{"compound": "Ti3C2Ge", "space_group": "P63/mmc", "system": "+1.6% biaxial strain in the (0001) plane", "method": "DFT-HSE06", "computed E_g [eV]": 0.00, "observed": "unstrained Ti3C2Ge (MAX phase, P63/mmc): band gap 0 eV (a metal, no gap)"}
{"compound": "magnesium platinum antimonide (MgPt6Sb)", "space_group": "P4/mmm, tetragonal", "method": "DFT-r2SCAN", "shortest Pt–Pt distance [Å]": 2.76, "NN Mg–Pt separation [Å]": 2.79, "NN Pt–Sb separation [Å]": 2.81}
{"compound": "rhodium palladium germanide (RhPdGe2)", "space_group": "Pmn21, orthorhombic", "method": "DFT-r2SCAN", "Rh-4d N(E_F) per eV per Rh atom": 0.51, "Pd-4d N(E_F) per eV per Pd atom": 0.19, "Ge-4s N(E_F) per eV per Ge atom": 0.044, "Ge-4p N(E_F) per eV per Ge atom": 0.20}
{"compound": "SrPd3Au2", "space_group": "Cmmm", "method": "DFT-r2SCAN", "a-axis length [Å]": 5.519, "b lattice parameter [Å]": 9.562, "lattice parameter c [Å]": 4.471, "mass per unit volume [g/cc]": 11.27, "average nearest-neighbor distance ⟨d_NN⟩ [Å]": 2.818, "average distance from Sr to its 18 nearest neighbors [Å]": 3.430}
{"compound": "terbium arsenide (TbAs)", "space_group": "Fm-3m, cubic", "method": "DFT-r2SCAN", "5d orbital population per Tb atom (occupied states)": 2.0, "4s orbital population per As atom (occupied states)": 1.5, "centre of gravity of the occupied As 4s states with respect to the Fermi energy [eV]": -10.31, "4p orbital population per As atom (occupied states)": 3.9, "centre of gravity of the occupied As 4p states with respect to the Fermi energy [eV]": -2.23}
{"compound": "beryllium aluminum oxide (BeAl2O4)", "space_group": "Pnma, orthorhombic", "system": "temperature: 300, grain: 20", "method": "Boltzmann equation in the hybrid HSE06", "mean phonon thermal conductivity at 300 K from Boltzmann transport with the HSE06 hybrid functional [W/m-K]": 28.66, "lattice thermal conductivity along the least conductive direction at 300 K (BTE, HSE06) [W/m-K]": 20.63, "HSE06 Boltzmann-transport lattice thermal conductivity anisotropy (highest/lowest direction) at 300 K": 1.69, "mean ratio of phonon linewidth to phonon frequency at 300 K from the Boltzmann equation with HSE06 force constants [%]": 0.64, "off-diagonal share of the lattice thermal conductivity at 300 K in an HSE06 BTE calculation [%]": 2.60, "orientation-averaged phonon thermal conductivity at 300 K for a crystallite size of 20 nm, calculated with the HSE06 hybrid functional [W/m-K]": 9.8, "observed": "thermal conductivity 23 W/(m K) (single crystal, undoped)"}
{"compound": "tantalum molybdenum nitride (TaMoN)", "space_group": "P4/nmm, tetragonal", "method": "DFT (LDA)", "computed E_g [eV]": 0.00}
{"compound": "niobium platinum telluride (NbPtTe5)", "space_group": "Cmcm, orthorhombic", "method": "r²SCAN+rVV10", "computed E_g [eV]": 0.00}